DFT results

orthorhombic Sc3Ni3Ga (Cmcm) | DFT-r2SCAN | reflectance at 450 nm: 50 % | reflectance at 550 nm: 49 % | reflectance at 633 nm: 52 % | reflectance at 650 nm: 52 %
SrCo3Ga2 (P6/mmm) | DFT-r2SCAN | reflectance at 450 nm: 39 % | reflectance at 550 nm: 48 % | reflectance at 633 nm: 56 % | reflectance at 650 nm: 56 %
monoclinic Y2Sc3Ru2 (C2/m) | DFT-r2SCAN | reflectance at 450 nm: 54 % | reflectance at 550 nm: 53 % | reflectance at 633 nm: 51 % | reflectance at 650 nm: 51 %
Ti4In2BN (P-3m1) | DFT-r2SCAN | reflectance at 450 nm: 49 % | reflectance at 550 nm: 52 % | reflectance at 633 nm: 51 % | reflectance at 650 nm: 53 %
Ti3PdN (I4/mcm) | DFT-r2SCAN | reflectance at 450 nm: 50 % | reflectance at 550 nm: 47 % | reflectance at 633 nm: 51 % | reflectance at 650 nm: 53 %
Sc2AuN (Cmcm) | DFT-r2SCAN | reflectance at 450 nm: 42 % | reflectance at 550 nm: 40 % | reflectance at 633 nm: 37 % | reflectance at 650 nm: 38 %
ZrTaW4 (F-43m) | DFT-r2SCAN | reflectance at 450 nm: 59 % | reflectance at 550 nm: 57 % | reflectance at 633 nm: 57 % | reflectance at 650 nm: 58 %
monoclinic Y6Si2Te3S (C2/m) | r2SCAN+rVV10 | reflectance at 450 nm: 30 % | reflectance at 550 nm: 32 % | reflectance at 633 nm: 37 % | reflectance at 650 nm: 37 %